Simulation summary

With r2SCAN+rVV10, we obtain for C10H11N3O (space group Cc, No. 9) an electrons per atom (filled shells, N 2p) of 3.5 and a band centre from the valence band top (filled shells, N 2p) of -4.82 eV.
With r2SCAN+rVV10, we obtain for Cs3HTe (space group Pm-3m) an electrons per atom (filled shells, Cs 5p) of 6.0, a band centre from the valence band top (filled shells, Cs 5p) of -8.77 eV, an electrons per atom (filled shells, H 1s) of 1.7, a band centre from the valence band top (filled shells, H 1s) of -1.10 eV, an electrons per atom (filled shells, Te 5s) of 1.8 and a band centre from the valence band top (filled shells, Te 5s) of -8.87 eV.
Calculations on Dion–Jacobson Ta2NdRbO7 (space group P4/mmm, No. 123) with r2SCAN meta-GGA yield an electrons per atom (filled shells, O 2p) of 4.9 and a band centre from the valence band top (filled shells, O 2p) of -2.46 eV.
With r2SCAN meta-GGA, we obtain for Mg2Sc3 (space group P4/mmm, No. 123) an electrons per atom (filled shells, Sc 3d) of 2.0 and a band centre from the Fermi level (filled shells, Sc 3d) of -0.87 eV.
With r2SCAN+U, we obtain for TlCoS2O8 (space group C2/m, No. 12) an electrons per atom (filled shells, Tl 6s) of 2.0, a band centre from the valence band top (filled shells, Tl 6s) of -1.58 eV, an electrons per atom (filled shells, Tl 6p) of 0.4, a band centre from the valence band top (filled shells, Tl 6p) of -3.66 eV, an electrons per atom (filled shells, Co 3d) of 6.8 and a band centre from the valence band top (filled shells, Co 3d) of -4.75 eV.
Calculations on HfAg2F6 (space group P-62m, No. 189) with r2SCAN meta-GGA yield an electrons per atom (filled shells, Ag 4d) of 10, a band centre from the valence band top (filled shells, Ag 4d) of -0.38 eV, an electrons per atom (filled shells, Hf 5d) of 1.4, a band centre from the valence band top (filled shells, Hf 5d) of -5.19 eV, an electrons per atom (filled shells, F 2p) of 5.6 and a band centre from the valence band top (filled shells, F 2p) of -3.98 eV.
With r2SCAN meta-GGA, we obtain for SrPtH3 (space group C2/c) an electrons per atom (filled shells, Pt 5d) of 9.1, a band centre from the valence band top (filled shells, Pt 5d) of -2.20 eV, an electrons per atom (filled shells, H 1s) of 1.4 and a band centre from the valence band top (filled shells, H 1s) of -3.94 eV.
Calculations on SnCe3Na4S8 (space group R-3m, No. 166) with r2SCAN meta-GGA yield an electrons per atom (filled shells, Ce 5d) of 1.9, an electrons per atom (filled shells, Sn 5s) of 1.9, a band centre from the Fermi level (filled shells, Sn 5s) of -4.89 eV and an electrons per atom (filled shells, Sn 5p) of 1.6.
Calculations on GaIn3Sr4 (space group Pmm2, No. 25) with r2SCAN meta-GGA yield an electrons per atom (filled shells, In 5s) of 1.4, a band centre from the Fermi level (filled shells, In 5s) of -5.22 eV, an electrons per atom (filled shells, In 5p) of 2.8, a band centre from the Fermi level (filled shells, In 5p) of -1.37 eV, an electrons per atom (filled shells, Ga 4s) of 1.5 and a band centre from the Fermi level (filled shells, Ga 4s) of -5.69 eV.
Calculations on Rb2(OH)I (space group P21/m) with r2SCAN+rVV10 yield an electrons per atom (filled shells, Rb 4p) of 6.0, a band centre from the valence band top (filled shells, Rb 4p) of -9.45 eV, an electrons per atom (filled shells, O 2p) of 5.3, a band centre from the valence band top (filled shells, O 2p) of -1.13 eV, an electrons per atom (filled shells, H 1s) of 0.3 and a band centre from the valence band top (filled shells, H 1s) of -3.94 eV.
Calculations on GaRhCoSc (space group F-43m, No. 216) with r2SCAN meta-GGA yield an electrons per atom (filled shells, Ga 4s) of 1.2, a band centre from the Fermi level (filled shells, Ga 4s) of -7.17 eV, an electrons per atom (filled shells, Ga 4p) of 2.5 and a band centre from the Fermi level (filled shells, Ga 4p) of -3.21 eV.
With r2SCAN meta-GGA, we obtain for BiInRuO6 (space group P-31c) an electrons per atom (filled shells, Bi 6s) of 1.6, a band centre from the Fermi level (filled shells, Bi 6s) of -8.77 eV, an electrons per atom (filled shells, Bi 6p) of 1.2, a band centre from the Fermi level (filled shells, Bi 6p) of -4.51 eV, an electrons per atom (filled shells, In 5s) of 0.5 and a band centre from the Fermi level (filled shells, In 5s) of -5.35 eV.